Simulation summary

Ga2SnO4 (Ama2) by r²SCAN => electron effective mass m* 0.96 m_0
Na2CaHgF6 (R3) by r2SCAN shifted to the HSE06 gap => long-wavelength index of refraction 1.48, electronic part of the relative permittivity (εel) 2.18, optical constant n at 589 nm 1.49, birefringence in the long-wavelength limit 0.012, birefringence at a wavelength of 589 nm 0.013, Abbe coefficient 55
Sc4Rh2PdCu (R-3m) by r²SCAN (remark: metallic, and in good metals electrons carry most of the heat) => bulk/shear modulus ratio 2.90, P-wave velocity VP 5.24 km/s, shear wave velocity 2.54 km/s, average elastic wave velocity vm 2.86 km/s, ΘD 331 K, minimal lattice thermal conductivity (k_min) 0.87 W/m·K
CaNi2Cu3 (P6/mmm) by r²SCAN => C_abs/V of a small sphere in water (400–700 nm) 17 μm²/μm³, C_abs/V of a small sphere in water (700–1350 nm) 6.1 μm²/μm³